Simulation summary

- alpha-caesium chloride [Pm-3m]: GGA-PBE high-frequency relative permittivity 2.74 [measured: electronic permittivity 2.6 (CsCl type, infrared reflectivity oscillator fit)]
- ferroelectric RbH2PO4 [Fdd2]: HSE high-frequency relative permittivity 2.20, optical index n 1.48, birefringence 0.032, R (below E_g) 0.038, clamped-ion polarisability 7.24 Å³ per formula unit [measured: RbH2PO4 (I-42d): refractive index 1.5 (single crystal, at 694 nm, in the basal plane, 293 K)]
- Cu3AsS4 [Pmn2_1]: HSE high-frequency relative permittivity 8.80, optical index n 2.97, birefringence 0.060, R (below E_g) 0.246, clamped-ion polarisability 25.0 Å³ per formula unit [measured: refractive index 3.089 (enargite, middle principal value)]
- Mg30CdZnO32 [P4/mmm]: HSE high-frequency relative permittivity 3.07, optical index n 1.75, birefringence 0.005, R (below E_g) 0.075, clamped-ion polarisability 59.0 Å³ per formula unit
- barium cobalt ruthenium oxide BaCoRuO6 [P312]: HSE high-frequency relative permittivity 7.17, optical index n 2.68, birefringence 0.950, R (below E_g) 0.208, clamped-ion polarisability 20.1 Å³ per formula unit
- lead palladium chloride Pb2PdCl6 [P2_1/c]: HSE high-frequency relative permittivity 4.57, optical index n 2.14, birefringence 0.093, R (below E_g) 0.132, clamped-ion polarisability 29.3 Å³ per formula unit
- europium gold oxide Eu3AuO6 [P-1]: PBEsol+U high-frequency relative permittivity 5.28, vibrational part of the static dielectric constant 11.5, optical index n 2.30, birefringence 0.328, R (below E_g) 0.155, clamped-ion polarisability 19.7 Å³ per formula unit
- AlPSe4 [C2/c]: r2SCAN and r2SCAN+rVV10 high-frequency relative permittivity 5.12, vibrational part of the static dielectric constant 1.25, optical index n 2.26, birefringence 0.384, R (below E_g) 0.150, clamped-ion polarisability 23.2 Å³ per formula unit